{"compound": "Mg2SnS4", "space_group": "Pnma", "method": "r2SCAN meta-GGA", "Fröhlich coupling constant α for holes": 2.27, "Eb (hole polaron) [meV]": 98, "polaron mass for holes [m0]": 2.8, "mean polar LO phonon energy [meV]": 42}
{"compound": "LuTaO₄", "space_group": "I4₁/a, tetragonal", "method": "r2SCAN meta-GGA", "Fröhlich coupling constant α for holes": 4.59, "Eb (hole polaron) [meV]": 288, "polaron mass for holes [m0]": 8.8, "mean polar LO phonon energy [meV]": 59}
{"compound": "Sn₂Se₃S", "space_group": "Pm, monoclinic", "method": "r2SCAN+rVV10 and r2SCAN", "Fröhlich coupling constant α for holes": 1.13, "Eb (hole polaron) [meV]": 32, "polaron mass for holes [m0]": 1.0, "mean polar LO phonon energy [meV]": 28}
{"compound": "SrNb2O4", "space_group": "Pbcm", "method": "r2SCAN meta-GGA", "Fröhlich coupling constant α for holes": 0.692, "Eb (hole polaron) [meV]": 32, "polaron mass for holes [m0]": 0.73, "mean polar LO phonon energy [meV]": 45}
{"compound": "Ca₂MoO₅", "space_group": "C2, monoclinic", "method": "r2SCAN meta-GGA", "Fröhlich coupling constant α for holes": 4.51, "Eb (hole polaron) [meV]": 354, "mean polar LO phonon energy [meV]": 75}
{"compound": "Ca₃YRhO₆", "space_group": "R3̄c, rhombohedral", "method": "r2SCAN meta-GGA", "Fröhlich coupling constant α for holes": 4.71, "Eb (hole polaron) [meV]": 291, "polaron mass for holes [m0]": 14, "mean polar LO phonon energy [meV]": 58}
{"compound": "β-ZrNI", "method": "r2SCAN+rVV10 and r2SCAN", "Fröhlich coupling constant α for holes": 0.960, "Eb (hole polaron) [meV]": 51, "polaron mass for holes [m0]": 1.0, "mean polar LO phonon energy [meV]": 53}
{"compound": "Cu₂CdSiTe₂Se₂", "space_group": "Fmm2, orthorhombic", "method": "r2SCAN+rVV10 and r2SCAN", "Fröhlich coupling constant α for holes": 0.369, "Eb (hole polaron) [meV]": 8.0, "mean polar LO phonon energy [meV]": 22}
{"compound": "LaP₅", "space_group": "P2₁/m, monoclinic", "method": "r2SCAN meta-GGA", "Fröhlich coupling constant α for holes": 0.439, "Eb (hole polaron) [meV]": 9.9, "polaron mass for holes [m0]": 0.68, "mean polar LO phonon energy [meV]": 22}
{"compound": "KLaP4O12", "space_group": "P21", "method": "r2SCAN meta-GGA", "Fröhlich coupling constant α for holes": 9.19, "mean polar LO phonon energy [meV]": 56}
{"compound": "Hf₃GeO₈", "space_group": "I4̄2m, tetragonal", "method": "r2SCAN meta-GGA", "Fröhlich coupling constant α for holes": 3.92, "Eb (hole polaron) [meV]": 278, "polaron mass for holes [m0]": 5.8, "mean polar LO phonon energy [meV]": 67}
{"compound": "DyCuS2", "space_group": "Pnma", "method": "r2SCAN meta-GGA", "Fröhlich coupling constant α for holes": 1.41, "Eb (hole polaron) [meV]": 47, "polaron mass for holes [m0]": 1.1, "mean polar LO phonon energy [meV]": 33}
{"compound": "Ti₂Ru₃As₂", "space_group": "R3m, rhombohedral", "method": "r2SCAN meta-GGA", "Fröhlich coupling constant α for holes": 0.233, "Eb (hole polaron) [meV]": 8.8, "polaron mass for holes [m0]": 0.43, "mean polar LO phonon energy [meV]": 38}
{"compound": "trechmannite AgAsS₂", "method": "r2SCAN meta-GGA", "Fröhlich coupling constant α for holes": 1.54, "Eb (hole polaron) [meV]": 34, "mean polar LO phonon energy [meV]": 22}
{"compound": "Mg₆HfS₈", "space_group": "Fm3̄m, cubic", "method": "r2SCAN meta-GGA", "Fröhlich coupling constant α for holes": 2.56, "Eb (hole polaron) [meV]": 123, "mean polar LO phonon energy [meV]": 46}